Computed values

* Pd8Zr33N30 in I4/mmm: r²SCAN cell volume 1816 Å³, number of atoms in the cell 142, volume per atom 12.79 Å³
* Ga in Pa-3: r2SCAN+D3(BJ) cell volume 143.2 Å³, number of atoms in the cell 8
* InAg2KCl6 in R-3: GGA-PBEsol cell volume (hexagonal axes, 30 atoms) 845.2 Å³, volume per atom 28.17 Å³
* K3Nb2AsSe11 in Cc: r2SCAN0 cell volume 1959 Å³, number of atoms in the cell 68
* NaSn2P2 in R-3m: r2SCAN+rVV10 cell volume (hexagonal axes) 354.8 Å³, number of atoms in the cell 15, volume per atom 23.65 Å³
* Pd4TiZr2Sb4 in I-42m: r²SCAN cell volume 491.7 Å³, number of formula units Z 2
* HfZrSn2O8 in P2: r²SCAN cell volume (12 atoms) 145.2 Å³, volume per atom 12.10 Å³
* Ga5SbP2As4 in R3: MACE-MPA-0 (machine-learned potential) cell volume (hexagonal axes) 855.2 Å³, number of atoms in the cell 36
* OsSrO3 in C2/m: GGA-PBEsol cell volume 301.2 Å³, number of formula units Z 4, volume per atom 15.06 Å³
* Os2KS6 in Fd-3m: PET-OMat-S (machine-learned potential) cell volume (72 atoms) 1777 Å³
* CoTa in P-6m2: GGA-PBE cell volume 29.15 Å³, number of formula units Z 1
* LiNbSeO6 in R3: r²SCAN cell volume (hexagonal axes) 280.0 Å³, number of formula units Z 3
* WMo2S6 in Cm: GFN1-xTB (tight binding) (remark: doubtful: it relaxed to a cell whose proportions differ from the given one's by over 8%) cell volume (18 atoms) 311.8 Å³
* Hf7CaAs8 in Fm-3m: r²SCAN cell volume (64 atoms) 1292 Å³, volume per atom 20.19 Å³
* Ni3Mg2P in P63/mmc: r²SCAN cell volume (12 atoms) 151.0 Å³, volume per atom 12.58 Å³
* Hf2SiGeO8 in I-4m2: LDA cell volume 261.8 Å³, number of formula units Z 2